Formula; Symmetry; Functional; Remark; Result
Ca₂PdNbO₆; P2₁/m; r2SCAN meta-GGA; -; net moment 0.00 μB per formula unit
NaAs₄O₆Br; P6/mmm; optB86b-vdW; -; net moment per formula unit 0.00 μB
Sr₂MnBiO₆; C2/m; DFT (PBEsol); another spin order may be lower; total magnetic moment 3.13 μB per formula unit
TlCoCl4; P1; r2SCAN+U; the magnetic order is undecided; magnetic moment 2.83 μB per formula unit
ScCr₄Sb₂; P4₂nm; DFT (PBE); -; net magnetic moment per formula unit 0.00 μB
CsPdPtSe₃; C2/m; r2SCAN+rVV10; -; net moment 0.00 μB per formula unit
InMo₄Se₈; F4̄3m; r2SCAN meta-GGA; -; net magnetic moment per formula unit 1.00 μB
Mn₃Fe₆Ni₄Pd₂; P1̄; r2SCAN meta-GGA; another spin order may be lower; total magnetic moment 31.32 μB per formula unit
Zn2WO4; Imm2; r2SCAN meta-GGA; -; net magnetic moment 0.00 μB per formula unit
LiMgH₃; Pna2₁; r2SCAN meta-GGA; -; magnetic moment per formula unit 0.00 μB
CaSnAs; P4/nmm; r2SCAN+rVV10; -; net moment 0.00 μB/formula unit
Na₄CuPd₃O₈; C2/m; r2SCAN+U; -; magnetic moment 0.00 μB per formula unit
CaO2; I41/acd; r2SCAN meta-GGA; -; total spin moment 0.00 μB per formula unit
NbV₂O₆; Cc; r2SCAN+U; -; magnetic moment 3.00 μB per formula unit
Rb₂Fe₂O₃; Cm; r2SCAN+U; -; magnetic moment per formula unit 0.00 μB
ScMg2Au3; P-3m1; r2SCAN meta-GGA; -; net magnetic moment 0.00 μB per formula unit
PbCu₃Mg₃Cd₂V₆O₂₄; P1; r2SCAN+U; the magnetic order is undecided; net moment per formula unit 1.00 μB
Ni5Au; P4/mmm; revTPSS; another spin order may be lower; total spin moment per formula unit 2.95 μB
MgMn₂GeO₆; R3; r2SCAN meta-GGA; not the ground state; net moment per formula unit 8.0 μB
Zr₂ON₂; C2/m; r2SCAN meta-GGA; -; magnetic moment 0.00 μB per formula unit
La₃Sn₄; Cmcm; r2SCAN meta-GGA; -; total magnetic moment 0.00 μB/formula unit
Tl2WO3(TeO3); R3m; r2SCAN meta-GGA; -; total spin moment 0.00 μB per formula unit
KSr₂Au₃Bi₃; P6₃/mcm; r2SCAN meta-GGA; -; total magnetic moment per formula unit 0.00 μB
CaV₃O₈; C2/m; r2SCAN+U; -; total magnetic moment 1.00 μB/formula unit